Computed values

PBEsol run on MnP-type VAs in Pnma, no. 62 finished: B0 = 157 GPa